DFT results

| formula | symmetry | experiment | method | heat capacity at constant pressure at 300 K by PBEsol [J/(mol K)] |
|---|---|---|---|---|
| CaInLi2 | Fm-3m | - | PBEsol, quasi-harmonic to first order, at constant pressure, with the electrons' part, if any | 96.8 |
| Al3Hf4 | P6/mmm | - | PBEsol, quasi-harmonic to first order, at constant pressure, with the electrons' part, if any | 165.9 |
| B2CaO4 | C2/c | B2CaO4 (Pbcn): heat capacity 104 J/(mol K) (298 K) | PBEsol, quasi-harmonic to first order, at constant pressure | 107.1 |
| Tm4IrHg3 | Cmmm | - | PBEsol, quasi-harmonic to first order, at constant pressure, with the electrons' part, if any | 204.0 |
| Zr2BN | R-3m | - | PBEsol, quasi-harmonic to first order, at constant pressure | 77.6 |
| CsCl-type TaW | - | - | PBEsol, quasi-harmonic to first order, at constant pressure | 49.0 |
| rock-salt HoP | - | - | PBEsol, quasi-harmonic to first order, at constant pressure | 46.6 |
| Sr3CaSn16 | Imm2 | - | PBEsol, quasi-harmonic to first order, at constant pressure, with the electrons' part, if any | 516 |
| CsCl-type GaNi | - | - | PBEsol, quasi-harmonic to first order, at constant pressure, with the electrons' part, if any | 50.0 |
| PbPdPt7Ru | I4/mmm | - | PBEsol, quasi-harmonic to first order, at constant pressure, with the electrons' part, if any | 255 |
| full-Heusler AlFe2Nb | Fm-3m | - | PBEsol, quasi-harmonic to first order, at constant pressure | 89.2 |
| F4K2Mg | I4/mmm | - | PBEsol, quasi-harmonic to first order, at constant pressure, with the electrons' part, if any | 161.7 |
| Ca3Ga7Zn4 | Immm | - | PBEsol, quasi-harmonic to first order, at constant pressure, with the electrons' part, if any | 351 |
| GeSb3Zr5 | P63/mcm | - | PBEsol, quasi-harmonic to first order, at constant pressure, with the electrons' part, if any | 219.6 |
| AsLaO4 | I41/amd | - | PBEsol, quasi-harmonic to first order, at constant pressure | 114.6 |
| NaCu4P2 | P42/mnm | - | PBEsol, quasi-harmonic to first order, at constant pressure, with the electrons' part, if any | 166.6 |
| NaLiS | P4/nmm | - | PBEsol, quasi-harmonic to first order, at constant pressure, with the electrons' part, if any | 69.0 |
| HoPd4Ge3 | P4/mmm | - | PBEsol, quasi-harmonic to first order, at constant pressure, with the electrons' part, if any | 199.2 |
| Ga3HMo2Ti3 | P63/mcm | - | PBEsol, quasi-harmonic to first order, at constant pressure, with the electrons' part, if any | 208.8 |
| LiZn3 | P63/mmc | - | PBEsol, quasi-harmonic to first order, at constant pressure | 96.0 |
| Mg2Pd5CdPb2 | R3m | - | PBEsol, quasi-harmonic to first order, at constant pressure, with the electrons' part, if any | 254 |
| tetragonal LaC2 | I4/mmm | - | PBEsol, quasi-harmonic to first order, at constant pressure | 60.0 |
| Y3ZrC2H4 | P-3m1 | - | PBEsol, quasi-harmonic to first order, at constant pressure | 155 |
| BSi3Zr5 | P63/mcm | - | PBEsol, quasi-harmonic to first order, at constant pressure, with the electrons' part, if any | 203.4 |